Simulation summary

trigonal GaYN2 (P3m1) by PBE => conventional cell volume 60.58 Å³, number of atoms in the cell 4
Rb2AgLuF6 (Fm-3m) by PET-MAD-S 1.6 (machine-learned potential) => conventional cell volume (Z = 4) 731.7 Å³
monoclinic Cs2HgH2Br6 (C2/m) by r2SCAN+rVV10 => conventional cell volume 686.2 Å³, number of atoms in the cell 22, volume per atom 31.19 Å³
CuPt-ordered InGaSb2 by PBEsol => conventional cell volume (hexagonal axes) 376.7 Å³, number of formula units Z 3
La2Pt6SiB (I4mm) by r2SCAN => conventional cell volume (20 atoms) 357.0 Å³
tetragonal BaSrTi2O6 (P4/mmm) by PBEsol (remark: doubtful: the cells may differ in a second way, such as a distortion that only some of them made, so their differences needn't come from the stated change) => conventional cell volume 121.4 Å³, number of atoms in the cell 10
tetragonal Zr8FeNi3 (P422) by MACE-MPA-0 (machine-learned potential) => conventional cell volume (Z = 1) 224.0 Å³, volume per atom 18.67 Å³
monoclinic Ta2RhAu3 (Pm) by r2SCAN+D3(BJ)-ATM => conventional cell volume (Z = 1) 99.19 Å³
tetragonal HfTiCu (P4/nmm) by r2SCAN => conventional cell volume 100.7 Å³, number of atoms in the cell 6
monoclinic NbVO5 (Cm) by PBEsol => conventional cell volume 181.6 Å³, number of formula units Z 2
Al2TiS4 (Pnma) by r2SCAN+rVV10 => conventional cell volume (Z = 4) 516.6 Å³, volume per atom 18.45 Å³
Cr3Si-type V3Au by SevenNet-0 (machine-learned potential) => conventional cell volume (Z = 2) 116.3 Å³, volume per atom 14.53 Å³
cubic LiTlGe (F-43m) by LDA => conventional cell volume 254.3 Å³, number of atoms in the cell 12
hexagonal Hf2ZrNbN4 (P-6m2) by r2SCAN => conventional cell volume 91.74 Å³, number of atoms in the cell 8, volume per atom 11.47 Å³
tetragonal La2NiInSb4 (P-4m2) by PBE => conventional cell volume (Z = 1) 211.7 Å³
monoclinic C7H4BrN (P21/c) by r2SCAN+rVV10 => conventional cell volume (Z = 4) 627.1 Å³, volume per atom 12.06 Å³
tetragonal FeCo3 (P4/mmm) by LDA (remark: not the ground state; doubtful) => conventional cell volume 77.75 Å³, number of atoms in the cell 8
pyrope (Mg3Al2Si3O12) by PBEsol => conventional cell volume (160 atoms) 1510 Å³
rhombohedral GdAg3Br6 (R-3) by PBE+U => conventional cell volume (hexagonal axes) 903.9 Å³, number of formula units Z 3, volume per atom 30.13 Å³
Ag2MgCl2Br2 (Cmmm) by LDA => conventional cell volume (Z = 2) 313.1 Å³
Cr2Si5O12 (P1) by r2SCAN+U => conventional cell volume (38 atoms) 527.8 Å³, volume per atom 13.89 Å³
tetragonal BeZnS2 (P-4m2) by r2SCAN => conventional cell volume (Z = 1) 67.56 Å³
Rb4Pt2In (R-3m) by r2SCAN+rVV10 => conventional cell volume (hexagonal axes, 21 atoms) 832.6 Å³, volume per atom 39.65 Å³
tetragonal MgAuGa (P4/nmm) by r2SCAN => conventional cell volume 110.3 Å³, number of formula units Z 2